Calculated properties

- FNb3O7 in Cm: r²SCAN Fröhlich coupling constant α for electrons 2.27, polaron binding energy for electrons 193 meV, polaron mass for electrons 1.7 m_e, average energy of the polar longitudinal-optic modes 83 meV
- iron monouranate in Pca21: r2SCAN+U energy above the ground-state hull 114 meV/atom, crystallographic density Dx 7.76 g/cm³
- C14H14O3S in P-1: r2SCAN+rVV10 energy above the ground-state hull 191 meV/atom, E_coh 4.95 eV per atom, crystallographic density Dx 1.49 g/cm³
- MgPd3O6 in Cmmm: r²SCAN B0 195 GPa
- Cl10In4Mn3 in I4/mmm: HSE magnitude of the largest Mn magnetic moment within atomic spheres 4.43 μ_B
- BaSrAgBi in F-43m: AM05 (remark: without LO-TO splitting) highest-frequency Γ mode without LO–TO splitting 98 cm-1
- SrCaCu4 in Immm: r²SCAN Cu 3d electron count per atom (filled states) 9.9, barycentre of the filled part of the Cu 3d band referenced to the Fermi energy -2.98 eV
- O4PbRb4 in P-1: HSE theoretical band gap 3.13 eV
- scheelite gadolinium orthovanadate: r²SCAN averaged Gd self-IFC 186 N/m, averaged V self-IFC 728 N/m, averaged O self-IFC 229 N/m
- Sn5Te6 in R-3m: r2SCAN+rVV10 energy barrier for interlayer sliding 1.68 meV/Å², interlayer slip barrier (harder-to-shear interface if there are two) 1.68 meV/Å²
- Bi3Pd2Sr3 in Cmcm: r2SCAN+rVV10 λ_dip (reflectance) 520 nm, reflectivity at the bottom of the spectral dip 35 %
- strontium selenite in P21/c: r²SCAN electron DOS mass mde 2.6 m_e, Nc at 300 K 1e+20 cm⁻³, energy distance from the lowest conduction band to the next 0.17 eV, effective mass (holes) 5.8 m_e, effective hole mass for density of states calculations 15 m_e, Nv at 300 K 1.4e+21 cm⁻³